Simulation summary

HgCd2Se3 (Cc) | r²SCAN+rVV10 and r²SCAN | average electronic permittivity εel: 8.32
TmAcW2N6 (#15) | r2SCAN | average electronic permittivity εel: 6.40 | isotropic average of the static dielectric tensor: 15.8 | mean polar phonon frequency: 54 meV | average phonon energy ⟨ħω⟩: 47 meV
Sr4Al6MoO16 (#119) | r2SCAN | average electronic permittivity εel: 2.65
AgInTeSe (#24) | r²SCAN+rVV10 and r²SCAN | average electronic permittivity εel: 9.12
MgCdSn2As4 (#82) | r²SCAN+rVV10 and r²SCAN | average electronic permittivity εel: 11.48
BaCaAs2 (#187) | r²SCAN+rVV10 and r²SCAN | average electronic permittivity εel: 7.38